First-principles data

## Sr9Sb3N2 (No. 164)
r2SCAN+rVV10 results
Sr–N nearest-neighbor distance: 2.50 Å
Sr–Sb nearest-neighbor distance: 3.67 Å